C22H18Cl2N2Pd (space group P-1) by SevenNet-l3i5+D3(BJ) (machine-learned potential) → volume of the unit cell (Z = 1) 434.6 Å³
NiPt2 (space group Fm-3m) by TPSS → volume of the unit cell (12 atoms) 187.3 Å³, volume per atom 15.61 Å³
AgCaPd2Zn2 (space group P-3m1) by HSE06 → volume of the unit cell 111.5 Å³, number of formula units Z 1, volume per atom 18.58 Å³
CaPt4Ga2 (space group I4/mmm) by r2SCAN → volume of the unit cell 234.4 Å³, number of atoms in the cell 14, volume per atom 16.74 Å³